Computed values

AgAlC4P2N2 (space group Cmm2, no. 35) was studied in r2SCAN meta-GGA (remark: without LO-TO splitting), where its highest-frequency Γ mode without LO–TO splitting equals 2280 cm⁻¹.

Within DFT (PBEsol), CdZn2S3 (space group I-4m2) (remark: without LO-TO splitting) is found to have a highest-frequency Γ mode without LO–TO splitting of 317 cm⁻¹.

Within PET-OMat-S (machine-learned potential), Hf2ScN (space group P6_3/mmc, no. 194) (remark: without LO-TO splitting) is found to have a highest-frequency Γ mode without LO–TO splitting of 476 cm⁻¹.

Zn5S2SeTe2 (space group R3m, no. 160) was studied in Stillinger-Weber (force field) (remark: without LO-TO splitting), where its highest-frequency Γ mode without LO–TO splitting equals 440 cm⁻¹.

Li4PbSnO6 (space group C2) was studied in r2SCAN meta-GGA (remark: without LO-TO splitting), where its highest-frequency Γ mode without LO–TO splitting equals 572 cm⁻¹.

Within r2SCAN meta-GGA, CaFe2As2 (space group I4/mmm) (remark: without LO-TO splitting) is found to have a highest-frequency Γ mode without LO–TO splitting of 280 cm⁻¹.

Within DFT (PBEsol), WAgPtNi (space group I-4m2, no. 119) (remark: without LO-TO splitting) is found to have a highest-frequency Γ mode without LO–TO splitting of 225 cm⁻¹.

RuAl7 (space group P4/mmm) was studied in HSE06 hybrid DFT (remark: without LO-TO splitting), where its highest-frequency Γ mode without LO–TO splitting equals 363 cm⁻¹.

Ca2NiRuO6 (space group C2/m) was studied in r²SCAN+U (remark: has imaginary modes; without LO-TO splitting), where its highest-frequency Γ mode without LO–TO splitting equals 707 cm⁻¹.

RbTcF6 (space group Fm-3m) was studied in WC (remark: without LO-TO splitting), where its highest-frequency Γ mode without LO–TO splitting equals 661 cm⁻¹.

LiZn2InO4 (space group I-42m, no. 121) was studied in r²SCAN+D3(BJ) (remark: without LO-TO splitting), where its highest-frequency Γ mode without LO–TO splitting equals 593 cm⁻¹.

OsSi4As4 (space group P1, no. 1) was studied in DFT (PBEsol) (remark: without LO-TO splitting), where its highest-frequency Γ mode without LO–TO splitting equals 450 cm⁻¹.